Computed values

PET-OMat-S (machine-learned potential) predicts that zinc indium selenide (ZnIn2Se4) in P-42m ((001) plane strained biaxially by +2%) has a strain energy of 3.075 meV atom⁻¹ and an avg. in-plane stress (+ = tension) of 0.886 GPa.
r²SCAN predicts that SnNb5Se8 (tin niobium selenide) in C2/m has an electric field gradient Vzz at Sn of -26.6 ×10²¹ V/m² and an EFG asymmetry parameter η at the Sn site of 0.26.
r²SCAN+U gives V6O7F5 in P1 (remark: without LO-TO splitting) a maximum zone-center phonon frequency (no LO-TO splitting) of 708 cm⁻¹.
PBEsol+DMFT at 600 K with a fixed double counting, paramagnetic gives intermetallic TiCrIr2 in I4/mmm (double counting: fixed, bands: pbesol, kelvin: 600) a calculated paramagnetic-phase band gap from dynamical mean-field theory of 0.0 eV, a long-lived local magnetic moment (DMFT) of 2.83 μB and an instantaneous local moment (DFT+DMFT) of 3.22 μB.
r²SCAN predicts that intermetallic Cu6ZnGa2 in C2/m has a product of resistivity and electron mean free path along the least favourable axis of 8.54 ×10⁻¹⁶ Ω m².
r²SCAN+U predicts that LiFeSi2O6 in P21/c has a lattice vibrational free energy at 50 K of 90 meV atom⁻¹, a lattice vibrational free energy at 100 K of 89 meV atom⁻¹, a lattice vibrational free energy at 200 K of 83 meV atom⁻¹, a lattice vibrational free energy at 298 K of 71 meV atom⁻¹, a lattice vibrational free energy at 600 K of 4 meV atom⁻¹ and a lattice vibrational free energy at 1000 K of -138 meV atom⁻¹.
r²SCAN predicts that Ni7AsP2 in I4/mmm has a minimum Ni–P interatomic distance of 2.21 Å, a minimum Ni–As interatomic distance of 2.52 Å and a nearest-neighbour Ni–Ni distance of 2.52 Å.
r²SCAN+rVV10 predicts that Pt7SbS8 in P1 (intermediate defect pair) has an energy of the pair relative to the two isolated defects of 0.551 eV.